First-principles data

1. orthorhombic CaNiO3 (Pnma, No. 62): r2SCAN+U cell volume V 220.0 Å³, number of formula units Z 4
2. orthorhombic Zr2TaC3 (Pnma, No. 62): DFT (r2SCAN) volume of the unit cell 295.7 Å³, number of atoms in the cell 24
3. orthorhombic Mn2PAs (Pmc21, No. 26): PET-OMat-S (machine-learned potential) volume of the unit cell 104.9 Å³, number of formula units Z 2
4. cubic NaBaH3 (Pm-3m, No. 221): DFT (r2SCAN) volume of the conventional unit cell (Z = 1) 76.70 Å³